DFT results

Formula, Space group, Case, Theory, Remark, Result
Ba2Cu6P5 (barium copper phosphide), No. 139, (105)-oriented surface, DFT (r2SCAN), -, workfunction 4.21 eV
YAgSe2 (yttrium silver selenide), No. 19, Ag-on-Y antisite defect, r²SCAN with HSE06 band edges, further charges may be stable, number of unpaired electrons (q = -1) 1; number of unpaired electrons (q = -2) 0.00
ScAgSn, P-62m, -, r²SCAN + SOC, "The undoped crystal's own electrons and holes change the coefficient by 10 μV/K or more up to 10²¹ per cm³ at 300 K, up to 10²¹ at 600 K and up to 10²¹ at 900 K, and the second set's often at heavier doping and lower temperature too. Those values, of which some even have their sign reversed, hang on the overlap, and on giving electrons and holes the same relaxation time. r2SCAN can close a real gap. HSE06 gives these bands no gap", Seebeck coefficient along a at zero doping and T = 300 K 1 uV/K; Seebeck coefficient along a at zero doping and T = 600 K 10 uV/K; Seebeck coefficient along a at zero doping and T = 900 K 24 uV/K; Seebeck tensor component Scc at 300 K without doping -20 uV/K; Seebeck tensor component Scc at 600 K without doping -19 uV/K; Seebeck tensor component Scc at 900 K without doping -6 uV/K
Be4HgS5, R3m, -, DFT (PBEsol), -, harmonic mean of the directional hole effective masses 0.697 m₀; Voigt–Reuss–Hill shear modulus 47.72 GPa; VRH-averaged elastic modulus E 120.7 GPa; stiffness matrix element C11 146.6 GPa; stiffness matrix element C12 47.40 GPa
HfMnAu4 intermetallic, No. 12, -, DFT (r2SCAN), -, electric field gradient Vzz at Hf 6.09 ×10²¹ V/m²; Hf NQCC (absolute value) 496 MHz; highest Hf NQR frequency 106 MHz; electric field gradient Vzz at Mn 0.74 ×10²¹ V/m²; EFG asymmetry parameter η at the Mn site 0.86
TlPuSn2Br8 (thallium plutonium tin bromide), No. 2, -, r²SCAN+U, -, mean Bader charge on thallium atoms 0.72 e; mean Bader charge on plutonium atoms 1.95 e; mean Bader charge on tin atoms 1.22 e; mean Bader charge on bromine atoms -0.64 e
SrCa2Ti2O7 (strontium calcium titanium oxide), No. 139, -, DFT (r2SCAN), -, dE_g/dP 10.6 meV/GPa; calculated derivative of the band gap with respect to ln V -1.75 eV; bulk modulus of elasticity 165 GPa
OsAl2, I4/mmm, -, vdW-DF2, -, calculated bandgap energy 0.26 eV
InZrSbO6, No. 30, -, r²SCAN+rVV10, -, calculated Eg (direct) 3.39 eV
Fe7Rh4Ga intermetallic, No. 164, -, DFT (r2SCAN), -, crystallographic density Dx 9.40 g/cm^3; decomposition energy ΔEd (compound minus competing phases) 0 meV atom⁻¹; cohesive energy per atom 5.06 eV/atom; density of states at the Fermi energy 0.32 per eV per atom
HfAuAl intermetallic, No. 216, -, DFT (r2SCAN), -, formation energy per atom -0.60 eV/atom
YBiCu2O2S2, No. 99, -, DFT (r2SCAN), signs depend on the cell's orientation, piezoelectric charge constant (d15) -25.3 pC/N; piezoelectric charge constant (d31) 1.8 pC/N; piezoelectric charge constant (d33) -5.5 pC/N
stannite Ag2ZnSnS4(001)/hexagonal WSe2(0001) heterojunction, -, -, r²SCAN+rVV10 with HSE06 band edges, -, valence band offset ΔEv (positive if lower in WSe2) -0.17 eV; conduction band offset ΔEc (positive if lower in WSe2) -0.26 eV
BePdSe2, P-4m2, (114) surface, DFT (r2SCAN), -, surface IP 5.83 eV
AgCd2GaS4, Pmn21, Cd on Ga's site, r²SCAN with HSE06 band edges, -, (0/-1) acceptor level above the valence band 0.68 eV; (0/-1) acceptor level below the conduction band 1.54 eV
La2C2S, C2/c, -, DFT (r2SCAN), -, interband contribution to ε2 at 0.5 eV 16; interband contribution to ε2 at 0.75 eV 6.5; interband contribution to ε2 at 1 eV 6.2; interband contribution to ε2 at 1.25 eV 23; interband contribution to ε2 at 1.5 eV 17; interband contribution to ε2 at 2 eV 5.3
NiCr7N8, P4/mmm, -, DFT (r2SCAN), -, average volume per atom 8.8 Å³ per atom
Ti3Sn7O20 (titanium tin oxide), No. 65, "Nb at the Ti position, Wyckoff 4l, x/a = 0, y/b = 0.5, z/c = 0.3", r²SCAN with HSE06 band edges, further charges may be stable, zero-phonon line for hole capture in charge state 0 2.89 eV; relaxation energy for hole capture in charge state 0 0.72 eV; mean phonon energy of the q → q + 1 hole-capture transition with q = 0 83 meV; lower limit of the Huang-Rhys parameter for hole capture at q = 0 8.7; luminescence band maximum for radiative capture of a hole by the defect with charge 0 2.17 eV
ZrB12 (zirconium boride), No. 225, -, DFT (r2SCAN), -, square root of the per-axis mean-square displacement (MSD) of Zr at 298 K 0.070 Å; square root of the per-axis mean-square displacement (MSD) of B at 298 K 0.063 Å
ordered ZrCuGe0.5Si0.5As, No. 115, -, DFT (PBEsol), -, intrinsic resistivity at 300 K 17.8 micro-ohm cm
LiMnNiGe (lithium manganese nickel germanide), No. 216, -, DFT (r2SCAN), -, unscreened intraband plasma energy 5.32 eV; first (lowest) plasmon energy 1.27 eV; transparency bandwidth above the plasmon resonance 0.00 eV; αs (opaque sample) 50 %; visible light transmittance of a 10 nm film 29 %; avg. Im ε_inter for λ from 800 to 2500 nm 7.1
ScNiSn intermetallic, No. 62, -, DFT (r2SCAN), -, width of the hyperbolic energy window 0.00 eV; C* (CIE L*C*h) 2; lightness in CIE L*a*b* colour space 74; color coordinate a* -1; CIELAB b* 2; smallest eigenvalue of the plasma frequency tensor 3.12 eV
Sr2Zn2Sb2O, No. 194, -, GW (G₀W₀@r²SCAN), -, calculated bandgap energy 1.34 eV
CaCuBi intermetallic, No. 194, "(Ca_Cu + Cu_Ca) defect complex, charge: 0", r²SCAN+rVV10, "ends as another defect, in which an exchanged atom lies far from the site that it was given", energy cost of swapping two nearby atoms 3.14 eV